Computed values

Within r²SCAN, Cs3Ta(O2)4 (space group I-42m) is found to have an effective mass of electrons of 1.30 m₀. Within optB88-vdW, tetragonal KHBr2 (space group I4/mcm) (+3% [001]/[100] shear strain) is found to have an effective mass of electrons of 0.34 m₀. triclinic Y2CaSi3O10 (space group P-1) was studied in r²SCAN, where its effective mass of electrons equals 0.55 m₀. Within r2SCAN+rVV10, C9H13N3O4 (space group P-1) is found to have an effective mass of electrons of 8.50 m₀. BaCuP (space group P213) was studied in r²SCAN, where its effective mass of electrons equals 0.61 m₀. Within WC, cubic SrKAs (space group F-43m) is found to have an effective mass of electrons of 0.19 m₀. Within r²SCAN, rhombohedral Sc2ZnGeO6 (space group R3) is found to have an effective mass of electrons of 0.54 m₀. KTaBr3Cl3 (space group R3m) was studied in r2SCAN+rVV10, where its effective mass of electrons equals 1.60 m₀. monoclinic C24H16 (space group P21) (P = 4 GPa) was studied in HSE06+D3(BJ), where its effective mass of electrons equals 1.67 m₀. Ca2YSbO6 (space group R3) was studied in r²SCAN, where its effective mass of electrons equals 0.51 m₀. tetragonal ZnPb2S3 (space group I4/mmm) was studied in r²SCAN, where its effective mass of electrons equals 0.23 m₀. Nd2CoMnO6 (space group P21/c) was studied in r2SCAN+U, where its effective mass of electrons equals 1.70 m₀. Within r2SCAN+D3(BJ), InGaSe3 (space group C2/m) is found to have an effective mass of electrons of 0.15 m₀. Within r2SCAN-L, monoclinic HgAg2SiSSe3 (space group Cm) is found to have an effective mass of electrons of 0.18 m₀. Within r²SCAN, cubic AlNaFr2F6 (space group Fm-3m) is found to have an effective mass of electrons of 0.41 m₀. Within HSE, tetragonal Zn4Li10O9 (space group P42/nmc) ((001) plane strained biaxially by +1.5%) is found to have an effective mass of electrons of 0.52 m₀. MnInO3 (space group P63cm) was studied in r2SCAN+U, where its effective mass of electrons equals 0.84 m₀. cubic Li6NO5I (space group F-43m) was studied in vdW-DF2, where its effective mass of electrons equals 0.76 m₀. Within GGA-PBEsol, CuAlF4 (space group P-43m) is found to have an effective mass of electrons of 0.52 m₀. Within r2SCAN+rVV10, monoclinic C14H21BrO3 (space group P21) is found to have an effective mass of electrons of 2.10 m₀. Within r²SCAN, tetragonal Zn2Na2O3 (space group P43212) is found to have an effective mass of electrons of 0.31 m₀. CaGa2S3Se (space group P1) was studied in GGA-PBEsol, where its effective mass of electrons equals 0.31 m₀. Within r²SCAN, monoclinic CuTlPS3 (space group P21/c) is found to have an effective mass of electrons of 0.66 m₀. Within GGA-PBEsol, trigonal GaGeIO6 (space group P312) is found to have an effective mass of electrons of 0.81 m₀.